| Formula | Symmetry | Functional | Intensity reflection coefficient at 450 nm [%] | Intensity reflection coefficient at 550 nm [%] | Intensity reflection coefficient at 633 nm [%] | Intensity reflection coefficient at 650 nm [%] |
|---|---|---|---|---|---|---|
| Sr2LaAl2Sb4 | C2/m | r2SCAN+rVV10 | 43 | 37 | 39 | 39 |
| intermetallic CaCo₂Ga₅ | Immm, no. 71 | r2SCAN | 43 | 49 | 54 | 55 |
| intermetallic Ca₂AuSn | P4/mmm, no. 123 | r2SCAN | 49 | 61 | 67 | 68 |
| intermetallic Ta₂Nb₃In | P4/mmm, no. 123 | r2SCAN | 55 | 57 | 59 | 59 |
| Pd₈AuTe₂ (palladium gold telluride) | C2/m, no. 12 | r2SCAN | 58 | 59 | 62 | 62 |
| ScZr2Rh9 | P4/mmm | r2SCAN | 53 | 56 | 70 | 71 |
| RhTe (rhodium telluride) | P6₃/mmc, no. 194 | r2SCAN | 46 | 60 | 62 | 62 |
| intermetallic ZrIrPdIn | F4̄3m, no. 216 | r2SCAN | 43 | 40 | 47 | 48 |
| Rh2Zn4GeSi | P-6m2 | r2SCAN | 54 | 46 | 45 | 45 |
| Ba2Pt6SnP | C2/m | r2SCAN | 48 | 52 | 53 | 53 |
| Sr2Zn2GeSi | P-6m2 | r2SCAN | 39 | 52 | 52 | 52 |
| MnNiZnGa | F-43m | r2SCAN | 47 | 34 | 41 | 45 |